DFT results

Ba2PtSi in R3m by r2SCAN+rVV10 → g(EF) 0.74 per eV per atom
Ni6FeMo2 in C2/m, #12 by DFT-r2SCAN → g(EF) 1.05 per eV per atom
Zn3Au5La4 in Pm, #6 by DFT-r2SCAN → g(EF) 0.63 per eV per atom
SnAg2YS4 in P2/m, #10 by DFT-r2SCAN → g(EF) 0.16 per eV per atom